Simulation summary

| formula | symmetry | theory | remark | result |
|---|---|---|---|---|
| In4S3Se3 | Pm, monoclinic | PET-OMat-S+D3(BJ) (machine-learned potential) | - | unit-cell volume 498.4 Å³; number of formula units Z 2; volume per atom 24.92 Å³ |
| La2RhIn4Si2 | I4/mmm | GGA-PBEsol | - | cell volume (18 atoms) 416.9 Å³ |
| α-V2O5 | Pmmn | GGA-PBEsol | - | conventional cell volume 177.9 Å³; number of formula units Z 2; volume per atom 12.71 Å³ |
| NiSc | Pm-3m, cubic | r²SCAN | - | conventional cell volume (Z = 1) 31.14 Å³; volume per atom 15.57 Å³ |
| Zr2PbBaO6 | P4mm, tetragonal | MS2 | - | unit-cell volume 146.2 Å³; number of formula units Z 1 |
| SrCaZr2O6 | Pmm2 | GGA-PBE | - | unit cell volume 146.0 Å³; number of formula units Z 1; volume per atom 14.60 Å³ |
| SnSi3 | P3m1 | r²SCAN | - | unit-cell volume 187.8 Å³; number of formula units Z 2 |
| La6CO5 | C2/m, monoclinic | r²SCAN | - | volume of the conventional unit cell (Z = 2) 425.1 Å³ |
| Sn2Ge3SeTe4 | Imm2, orthorhombic | SOGGA | - | volume of the unit cell 530.0 Å³; number of formula units Z 2; volume per atom 26.50 Å³ |
| L12 Rh3Zr | - | GGA-PBEsol | - | cell volume (4 atoms) 59.54 Å³; volume per atom 14.88 Å³ |
| VBO3 | P6_322, hexagonal | GGA-PBE | - | unit-cell volume 92.40 Å³; number of formula units Z 2; volume per atom 9.240 Å³ |
| Na3Tl(PO4)2 | C2/m | r²SCAN | - | cell volume 340.5 Å³; number of formula units Z 2 |
| cubic SrF2 | Fm-3m | PET-MAD-S 1.6 (machine-learned potential) | - | unit cell volume (12 atoms) 194.6 Å³; volume per atom 16.22 Å³ |
| BiGa4Sb3 | P-43m, cubic | r²SCAN | - | unit cell volume 236.8 Å³; number of formula units Z 1; volume per atom 29.60 Å³ |
| full-Heusler GaHfPd2 | - | revTPSS | - | volume of the conventional unit cell (16 atoms) 254.6 Å³; volume per atom 15.91 Å³ |
| Bi2PrCd3 | P-3m1, trigonal | MACE-MPA-0 (machine-learned potential) | - | unit cell volume (Z = 1) 168.8 Å³ |
| GaCu2Zr | P6_3/mmc, hexagonal | r²SCAN | - | unit-cell volume 121.1 Å³; number of formula units Z 2; volume per atom 15.13 Å³ |
| Nb2ZrC2 | Immm, orthorhombic | GGA-PBEsol | - | volume of the conventional unit cell (10 atoms) 138.3 Å³ |
| CaIrO3 | P6322 | GGA-PBEsol | - | volume of the conventional unit cell (10 atoms) 133.3 Å³; volume per atom 13.33 Å³ |
| YSi2NbO8 | I-4 | PET-OMat-S+D3(BJ) (machine-learned potential) | - | conventional cell volume (24 atoms) 242.2 Å³ |
| BiPuLi | P6_3/mmc, hexagonal | r²SCAN | - | volume of the unit cell 151.4 Å³; number of formula units Z 2 |
| HgKBr3 | Pm-3m, cubic | vdW-DF3-opt2 | - | cell volume (5 atoms) 170.0 Å³ |
| full-Heusler SnNi2Ti | - | revTPSS | - | unit cell volume 220.5 Å³; number of atoms in the cell 16 |
| Cu2BeSiTe4 | I-4, tetragonal | r²SCAN50+SOC | - | volume of the conventional unit cell 399.1 Å³; number of atoms in the cell 16 |
| Pd2Mg4Sr | P4_2/mnm, tetragonal | r²SCAN | - | unit-cell volume (14 atoms) 306.5 Å³ |
| Ta2Ni5S10 | P2/m, monoclinic | GGA-PBE | - | cell volume V (Z = 1) 358.2 Å³; volume per atom 21.07 Å³ |
| Sn2Cu2AgAu2Pd | Pm, monoclinic | PET-OMAD-S (machine-learned potential) | - | unit-cell volume 131.9 Å³; number of atoms in the cell 8 |
| orthorhombic GaLaO3 | - | r²SCAN | - | unit cell volume 236.4 Å³; number of atoms in the cell 20; volume per atom 11.82 Å³ |
| UB | Cmcm | r²SCAN | - | unit cell volume 111.3 Å³; number of atoms in the cell 8; volume per atom 13.91 Å³ |
| SnCsI3 | Pnma, orthorhombic | r²SCAN0 | it relaxed far from the starting structure | conventional cell volume 937.2 Å³; number of atoms in the cell 20; volume per atom 46.86 Å³ |
| MoReO6 | P4mm, tetragonal | PET-MAD-S 1.6 (machine-learned potential) | - | unit cell volume (Z = 1) 107.7 Å³ |
| MoHgO4 | P2/c, monoclinic | r²SCAN | - | cell volume V 157.2 Å³; number of atoms in the cell 12; volume per atom 13.10 Å³ |